Within vdW-DF3-opt2, Cu₃VS₃Se [#160] (ε_[112̄0] = +0.75%, uniaxial) is found to have an E(ε) − E(0) of 0.077 meV atom⁻¹ and a σ (uniaxial, tension positive) of 0.456 GPa. Within rigid-ion Morse (force field), Ruddlesden-Popper Ba₂SnO₄ [#139] (ε_[100] = +4.5%, uniaxial) is found to have an E(ε) − E(0) of 14.26 meV atom⁻¹ and a σ (uniaxial, tension positive) of 5.897 GPa. Within PET-OMAD-S (machine-learned potential), intermetallic AgCu [#123] (ε_[100] = -2%, uniaxial) is found to have an E(ε) − E(0) of 1.944 meV atom⁻¹ and a σ (uniaxial, tension positive) of -2.386 GPa. Within PBEsol, Cu2CdSnTe4 [I-42m] (+2.25% uniaxial strain along [100], other dimensions held) is found to have an E(ε) − E(0) of 2.991 meV atom⁻¹ and a σ (uniaxial, tension positive) of 1.443 GPa.